crystal; symmetry; case; method; remark; result
VF3 (vanadium(III) fluoride); C2/c, no. 15; -; r²SCAN+SOC; -; spin contribution to the magnetization 0.46 T
Al8Ru2Ni3Rh3; P4/mmm, no. 123; P4/mmm order with 83% unlike pairs; HSE03+SOC; doubtful: it includes the strain energy of another functional's geometry; ΔE relative to the P4/mmm ordered structure (50% unlike pairs) 22.63 meV/atom
NbCrAlO6; P4_2nm, no. 102; -; r²SCAN+U; -; "ab-plane effective electron mass 6.8 m_0; m_e* along c 4.6 m_0"
AuNpP2O8; P-1, no. 2; -; HSE06; -; calculated band gap 1.4 eV
ZnRb2H4; Pnma, no. 62; -; r²SCAN; -; "vib. free energy (50 K) 99 meV/atom; vib. free energy (100 K) 95 meV/atom; vib. free energy (200 K) 79 meV/atom; vib. free energy (298 K) 57 meV/atom; vib. free energy (600 K) -42 meV/atom; vib. free energy (1000 K) -222 meV/atom"
Ca2BaP2; P-3m1, no. 164; free carriers (electrons); HSE06+SOC; -; "absolute Seebeck coefficient S(T = 900 K) at doping level N = 1e+18 cm⁻³ -671 μV K⁻¹; absolute Seebeck coefficient S(T = 900 K) at doping level N = 1e+19 cm⁻³ -473 μV K⁻¹; absolute Seebeck coefficient S(T = 900 K) at doping level N = 1e+20 cm⁻³ -278 μV K⁻¹; absolute Seebeck coefficient S(T = 900 K) at doping level N = 1e+21 cm⁻³ -108 μV K⁻¹"
NiClF3; P1; -; r²SCAN+U+rVV10; -; "ΔE_hull 124 meV/atom; mass density 3.15 g/cc"
Cr3AuO8; C2/m, no. 12; -; r²SCAN+SOC; -; "MAE/V 0.067 MJ/m³; magnetocrystalline anisotropy energy 0.076 meV per magnetic atom"
Y6O; P-31m, no. 162; on the lattice of Sc6O; LDA; -; calculated band gap 0.0 eV
SrF2 (111) [Fm-3m]/TlBiS2 (0001) [R-3m] junction; -; -; r²SCAN+rVV10; -; "work of interfacial separation 0.213 J m⁻²; shortest nearest-neighbour distance across the interface 3.16 Å; interface dipole potential step ΔV -0.197 eV"
Zn4Si2O9H2; Cm, no. 8; -; r²SCAN; -; "ΔE_hull 18 meV/atom; atomization energy per atom 4.70 eV per atom; mass density 3.42 g/cc"
Ag2RhLa; I4/mmm, no. 139; -; r²SCAN; -; "unscreened free-electron (Drude) plasma energy 3.75 eV; lowest plasmon energy 10.72 eV; interband transition threshold 0.42 eV; solar absorptance at zero transmittance 51 %; visible light transmittance of a 10 nm film 19 %; hyperbolic bandwidth 0.00 eV"
Ba3Nb2O18P4; P-1, no. 2; -; r²SCAN; -; net spin moment 0.0 μB per atom
Sr5Cr2N6; C2/c; -; r²SCAN; -; VB1–VB2 splitting in the spin channel of the VBM 0.00 eV
Zn7Pt; Fm-3m, no. 225; Ni_Pt, 1 in 4; GAM; -; energy of substitution 0.8 eV
RuZr5Sb2; I4/mcm, no. 140; -; r²SCAN; -; "plasma frequency 2.45 eV; r.m.s. Fermi speed 2.31 ×10⁵ m/s; ρλ 21.0 ×10⁻¹⁶ Ω m²; smallest principal plasma frequency 2.28 eV; max. plasma freq. 2.75 eV; resistivity–mean free path product along the best axis 16.3 ×10⁻¹⁶ Ω m²"
ordered Hg0.5Cd0.5O; C2/m, no. 12; free carriers (electrons); HSE06+SOC; -; "absolute Seebeck coefficient S(T = 600 K) at doping level N = 1e+18 cm⁻³ -463 μV K⁻¹; absolute Seebeck coefficient S(T = 600 K) at doping level N = 1e+19 cm⁻³ -269 μV K⁻¹; absolute Seebeck coefficient S(T = 600 K) at doping level N = 1e+20 cm⁻³ -103 μV K⁻¹"
C13H19ClO4; P2_1, no. 4; -; r²SCAN+rVV10; -; "hole effective mass along the a axis 7.2 m_0; m_h* (∥ b) 18 m_0; hole effective mass along [001] 32 m_0"
Sc3RuC4 deposited on ZnO (0001); -; -; r²SCAN with HSE06 band edges; this method failed its lab check; "Schottky barrier Φ_n -0.77 eV; Schottky barrier Φ_p 3.27 eV"
NbSe; Cmcm; -; r²SCAN; -; calculated band gap 0.0 eV
ZrGaCd2; I4/mmm; -; HSE06; -; single-crystal elastic constant C44 29.08 GPa
Sn3TeSe8; R-3m; -; r²SCAN+rVV10; -; "rms vibrational amplitude of tin in the c direction at 298 K 0.146 Å; u_rms,⊥c(Sn, 298 K) 0.096 Å; rms vibrational amplitude of tellurium in the c direction at 298 K 0.141 Å; u_rms,⊥c(Te, 298 K) 0.093 Å; rms vibrational amplitude of selenium in the c direction at 298 K 0.123 Å; u_rms,⊥c(Se, 298 K) 0.112 Å"
Nb2Ti2CN2; Imm2; -; SevenNet-0 (machine-learned potential); -; lowest Γ-point phonon frequency excluding acoustic modes (imaginary reported as negative) 113.9 cm⁻¹
2H-molybdenum(IV) sulfide; P6_3/mmc, no. 194; (C_S–Nb_Mo) defect complex; HSE06; shallow levels aren't counted; "highest stable charge state -1 e; lowest charge at which the defect is stable -2 e"
Ba4Cu3ScO9; Pm-3n; -; r²SCAN; -; "400–700 nm absorption cross section per volume of a sphere in water in the small-particle limit 6.1 μm²/μm³; 700–1350 nm absorption cross section per volume of a sphere in water in the small-particle limit 19 μm²/μm³"
RuBa4O5; Immm, no. 71; -; SCAN; -; volume 19 Å³ per atom
Nb2V5W2; P-1; -; r²SCAN; -; electronic density of states at the Fermi level N(E_F) 1.03 per eV per atom
BiRb4F; Cmcm, no. 63; -; r²SCAN+rVV10; -; "electric field gradient V_zz at Bi -11.6 ×10²¹ V/m²; asymmetry parameter of the electric field gradient at Bi 0.40; modulus of the bismuth nuclear quadrupole coupling e²Qq/h 118 MHz; highest NQR transition frequency for Bi 19.5 MHz; electric field gradient V_zz at F 1.43 ×10²¹ V/m²; asymmetry parameter of the electric field gradient at F 0.28"
MnTlNaCl4; P2_1/m, no. 11; -; r²SCAN+U+rVV10; -; formation enthalpy -1.6 eV per atom
MoTaC; P4/nmm, no. 129; (100)-oriented surface, terminated by half a plane of MoTaC, with MoTaC beneath; r²SCAN; -; surface energy σ 3.2 J m⁻²
ordered Hf2.5Zr0.5N2; C2/m, no. 12; -; r²SCAN; -; (ρλ)_max (worst transport axis) 28.2 ×10⁻¹⁶ Ω m²
RbCuCl3 (rubidium copper trichloride); C2/c, no. 15; -; r²SCAN+rVV10; -; formation enthalpy -1.4 eV per atom